Calculated properties

Mg6Cr5VO24 (space group P21/m, No. 11); r2SCAN+U; average volume per atom 12.2 Å³/atom
SrLaI4 (space group C2/c, No. 15), (010) slab, 2 I termination above Sr; r2SCAN+rVV10; work function Φ 2.78 eV